Computed values

La6Ir4Pd (space group I-42m, no. 121) was studied in r²SCAN, where its volume equals 26 Å³ per atom.
Pb2SICl (space group P3m1, no. 156) was studied in r2SCAN+rVV10, where its nearest neighbours (Pb–S) equals 2.72 Å, its nearest neighbours (Pb–Cl) equals 2.85 Å and its nearest neighbours (Pb–I) equals 3.53 Å.
La5Ir2O12(0 0 1) surface (space group C2/m, no. 12) (half a plane of Ir termination above 2 O, from the bulk band edges) was studied in HSE06, where its surface electron affinity equals 5.1 eV.
Within an index that was given by hand, In2Pb3Bi2 (space group Pnnm, no. 58) (gap: HSE06) (remark: with an index that was given by hand) is found to have a mask's difference in best focus between two pitches of 20.4 nm, a thickness for an optical density of 3 at 193 nm of 65 nm, a contrast of the mask's dense lines of 94.5 %, a film's refractive index n at 193 nm of 0.30 and a film's extinction coefficient k at 193 nm of 1.86.
Within PBEsol, LiBaN (space group Pnma) is found to have a lowest optical phonon at the zone centre (negative if imaginary) of 30.77 cm⁻¹, a mean lattice thermal conductivity at 300 K of 2.605 W/(m K) and a mean lattice thermal conductivity at 300 K with a single isotope of each element of 2.621 W/(m K).
Bi2Sn2Se5 (space group P-3m1) was studied in r2SCAN+rVV10, where its shear modulus equals 23.7 GPa, its Young's modulus equals 59.1 GPa, its Poisson ratio equals 0.25, its density equals 6.90 g/cm³, its hydrostatic bulk modulus equals 37.5 GPa and its universal anisotropy index equals 1.4. Experiment gives Bi2Sn2Se5 (orthorhombic) a density of 6.7046 g/cm³ (calculated from X-ray cell).
Within r²SCAN, Y2InTaO7 (space group Ama2, no. 40) (remark: without LO-TO splitting) is found to have a highest zone-center phonon of 906 cm⁻¹.
Ag5Al4 (space group I4/mmm, no. 139) was studied in PET-MAD-S 1.6 (machine-learned potential) (remark: without LO-TO splitting), where its highest zone-center phonon equals 263 cm⁻¹.
CaMgRh2O5 (space group Pnma, no. 62) was studied in r²SCAN, where its density equals 6.05 g/cm³, its energy above competing phases equals 31 meV/atom and its cohesive energy equals 5.13 eV/atom.
K2MgSnTe4 (space group I-42m, no. 121) was studied in r2SCAN+rVV10, where its mean phonon frequency (K) equals 101 cm-1, its mean phonon frequency (Mg) equals 210 cm-1, its mean phonon frequency (Sn) equals 133 cm-1 and its mean phonon frequency (Te) equals 89 cm-1.
Within r2SCAN+U+rVV10, K4MnCl6 (potassium hexachloromanganate(II)) (space group Im-3m, no. 229) is found to have a Curie Weiss temperature of -3.2 K. Measurements on K4MnCl6 (K4CdCl6 type, R-3c) find a Curie-Weiss temperature of -7.8 K (powder, fit above 95 K, magnetic susceptibility).
Within r2SCAN shifted to the HSE06 gap, Cs2KHfOF5 (space group I4mm, no. 107) is found to have a refractive index at 589 nm (across c) of 1.55 and a refractive index at 589 nm (along c) of 1.61.
BaCaLaBiO6 (space group P42/nnm, no. 134) was studied in r²SCAN, where its energy above hull equals 17 meV/atom, its cohesive energy equals 5.34 eV/atom, its density equals 6.70 g/cm³ and its formation energy with spin-orbit coupling equals -2.560 eV/atom.
Within r²SCAN, ZnGa12Al7 (space group R-3) is found to have a states at the Fermi level per eV per atom of its element (Zn 3d) of 0.018, a states at the Fermi level per eV per atom of its element (Ga 4s) of 0.11, a states at the Fermi level per eV per atom of its element (Ga 4p) of 0.27 and a states at the Fermi level per eV per atom of its element (Al 3p) of 0.22.
Within r²SCAN, Pd6SnSb (space group P4/mmm, no. 123) is found to have a mean Bader basin volume (Pd) of 16.0 Å³, a mean Bader basin volume (Sn) of 15.6 Å³ and a mean Bader basin volume (Sb) of 17.3 Å³.
Within r2SCAN with HSE06 band edges, S substituting for F in titanite-type CaAlSiO4F (remark: further charges may be stable) is found to have a transition level above valence band (+3/+1) of 1.75 eV, a transition level below conduction band (+3/+1) of 5.51 eV, a transition level above valence band (+1/0) of 2.52 eV, a transition level below conduction band (+1/0) of 4.74 eV, a transition level above valence band (0/-1) of 2.91 eV and a transition level below conduction band (0/-1) of 4.36 eV.